Calculations on Sm$_3$Si$_2$O$_8$Cl in Pnma with r2SCAN shifted to the HSE06 gap (remark: 4f levels left out) yield an energy at which direct absorption first reaches 1 per micrometre of 6.81 eV, a calculated absorption onset relative to the band gap of 0.73 eV, an energy at which direct absorption first reaches 10 per micrometre of 7.46 eV, a direct contribution to the absorption coefficient at 589 nm of 0.00 per μm and a maximum theoretical PV efficiency for a 0.5-micrometer-thick absorber (direct absorption only) of 0.0 %.

Calculations on Zn$_4$Si$_2$O$_7$(OH)$_2$ in Cm with r2SCAN yield a Bader volume averaged over Zn sites of 11.1 Å3, a Bader volume averaged over H sites of 3.0 Å3, a Bader volume averaged over Si sites of 2.8 Å3 and a Bader volume averaged over O sites of 16.8 Å3.

With r2SCAN, we obtain for PdAuZn in I4mm an EFG V$_{zz}$ (Pd) of 1.66 ×10²¹ V/m², a η of the EFG at Pd of 0.00, a size of the Pd NMR quadrupolar coupling C$_Q$ of 26.5 MHz, a highest-frequency Pd NQR line of 7.96 MHz, an EFG V$_{zz}$ (Zn) of 0.51 ×10²¹ V/m² and a η of the EFG at Zn of 0.00.

With r2SCAN, we obtain for alpha-tin a density of states N(E) averaged over approximately E$_F$ ± 0.2 eV of 0.031 states/eV per atom.

With r2SCAN, we obtain for Sc$_2$Zr$_2$BiSb in I4mm a density of states at the Fermi energy of 1.06 per eV per atom.

Calculations on B replacing Si in 24R-silicon carbide in R3m (site 3a at 0 0 0.71, in the growth that favours it most) with r2SCAN with HSE06 band edges (remark: further charges may be stable) yield a defect formation energy at mid-gap of 1.69 eV.

With r2SCAN with HSE06 band edges, we obtain for interstitial Al in InAlO3 in P63/mmc (in the growth that favours it most) (remark: further charges may be stable) a defect formation energy at mid-gap of 3.21 eV.

With MN15-L, we obtain for KRbS in P4$_2$/mmc an electron effective mass of 0.40 mₑ.

Calculations on Ta$_2$WOs in Fm$\bar{3}$m with linear response in PBEsol, with spin-orbit coupling yield an electron-phonon coupling constant λ including spin-orbit coupling of 0.17.

Calculations on In5P4Sb in I-4m2 with r2SCAN yield a calculated min. direct gap of 0.429 eV.

With r2SCAN, we obtain for a dilute Ga solute in Ta$_2$Ge in Pnma (remark: it replaces Ge) a dissolution energy at saturation of 0.17 eV and a solute relaxation volume of 0.2 Å³ per solute atom.

With r2SCAN+U, we obtain for ZnV$_2$O(PO$_4$)$_2$ in Pnma a P–O nearest-neighbor distance of 1.48 Å, a V–O nearest-neighbor distance of 1.92 Å and a Zn–O nearest-neighbor distance of 2.05 Å.

Calculations on the complex formed by Nb replacing Ti and a vacancy on the Ti sublattice in rutile (titanium dioxide) with HSE06 (remark: sensitive to the host's soft mode; the host may rearrange around Nb_Ti–v_Ti(+1)) yield a net magnetic moment of the defect with charge +1 of 2 μB.

With r2SCAN, we obtain for RbHgRu$_2$O$_8$ in C2/m an n-type DOS effective mass of 9.3 mₑ, an effective DOS N$_c$ (T = 300 K) of 7.1e+20 cm⁻³, an energy offset of the next same-spin conduction band of 0.18 eV, a hole eff. mass of 4.4 mₑ, a m*$_{DOS}$,h of 4.9 mₑ and an effective density of states in the valence band at 300 K of 2.7e+20 cm⁻³.

Calculations on Th$_2$W$_2$O$_7$ in Fd$\bar{3}$m with r2SCAN+U yield a calculated band gap of 2.51 eV.

Calculations on (SiO$_2$)$_{0.903}$(GeO$_2$)$_{0.072}$(B$_2$O$_3$)$_{0.026}$ glass with r2SCAN+rVV10 (remark: a learned potential made the glass) yield a mass density ρ$_m$ of 2.359 g/cm^3, a modulus of elasticity in tension of 69.215 GPa, a cation coordination number (mean) of 3.951, an avg. bond length of 1.620 Å and a formation energy per atom (E$_{form}$) of -2.861 eV per atom.

With r2SCAN+rVV10, we obtain for Sr2Ag4GeSb3 in P-4m2 a Bader volume averaged over Sr sites of 20.4 Å3, a Bader volume averaged over Ag sites of 22.4 Å3, a Bader volume averaged over Ge sites of 23.8 Å3 and a Bader volume averaged over Sb sites of 30.6 Å3.

Calculations on Y$_2$GeO$_5$(20$\bar{1}$)/P(010) with r2SCAN+rVV10 yield a W$_{sep}$ of 0.29 J/m2, a minimum interfacial distance of 1.71 Å and an interface dipole barrier of -1.38 eV.

With r2SCAN, we obtain for Mn$_3$Ni in P4/mmm a Mn 3d projected DOS at the Fermi level (states/eV per Mn atom) of 0.42 and a Ni 3d projected DOS at the Fermi level (states/eV per Ni atom) of 0.82.

With r2SCAN+rVV10, we obtain for InGeAsS in P3m1 (at 600 K) a lattice contribution to the thermal conductivity along a within one grain of size 100 nm of 6.3 W/(m·K), a κ$_L$ along b in a single 100 nm grain of 6.3 W/(m·K) and a lattice thermal conductivity along the c axis within a single 100 nm grain of 0.59 W/(m·K).

With r2SCAN, we obtain for Na5I4Br in I4/mmm a r2SCAN gap without SOC of 4.50 eV.

With r2SCAN, we obtain for Co$_6$B in Cmcm (remark: the magnetic order is undecided) a net spin moment of 1.42 Bohr magnetons per atom.

With r2SCAN+U, we obtain for CaAg$_2$CrF$_8$ in P2/m an elastic constant C$_{11}$ of 27.3 GPa, an elastic constant C$_{12}$ of 27.3 GPa, an elastic constant C$_{13}$ of 25.9 GPa, an elastic constant C$_{22}$ of 129 GPa, an elastic constant C$_{23}$ of 33.6 GPa and an elastic constant C$_{33}$ of 61.5 GPa.

Calculations on Dy$_2$OS$_2$ in P2$_1$/c (at 600 K) with r2SCAN yield a cubic force at classical thermal amplitudes (% of harmonic) of 22, a percentage share of four-phonon interactions in the scattering of heat-conducting phonons of 8 and a coherence contribution to lattice thermal conductivity in percent of 16.

Calculations on Rb in Im-3m with r2SCAN yield a Drude plasma energy of 3.8 eV, a v$_F$,rms of 0.79 ×10⁶ m/s, a N(E$_F$) for both spins of 0.85 per eV per atom, an electron–phonon coupling constant λ of 0.10, an electron-phonon coupling parameter for transport of 0.06 and an energy below which phonons contribute 50% of the transport coupling constant λ$_{tr}$ of 4.5 meV. As measured, it has a plasma energy of 3.65 eV (from optical plasma edge, core polarisation neglected).

With r2SCAN+SOC, we obtain for ZrNbSiC in P$\bar{6}$m2 a V/N of 15.0 Å³/atom.

Calculations on uranium borocarbide (UBC) in Cmcm with r2SCAN yield a largest on-site spin moment (sphere-integrated) of 0.96 μB.

With r2SCAN, we obtain for Y$_2$PdPt$_4$Si$_3$ in P$\bar{4}$m2 a DOS at E$_F$ with SOC of 0.54 per eV per atom.

Calculations on BaMgO$_2$ in Cmcm with r2SCAN yield a low-frequency dielectric constant of 16.0.

Calculations on interstitial F in cesium hexafluoroantimonate (CsSbF$_6$) in R$\bar{3}$ (in the growth that favours it most) with r2SCAN with HSE06 band edges yield a defect formation energy at the valence band maximum (q = +1) of 0.81 eV, a defect formation energy at the valence band maximum (q = 0) of 2.25 eV and a defect formation energy at the valence band maximum (q = -1) of 5.74 eV.

Calculations on CoBe$_2$ in P6/mmm with r2SCAN yield a net spin moment of 0.00 Bohr magnetons per atom.

With MACE-MPA-0 (machine-learned potential), we obtain for Pb$_4$Zn$_2$Se$_5$Te in P$\bar{3}$m1 a heat of formation of -0.46 eV per atom.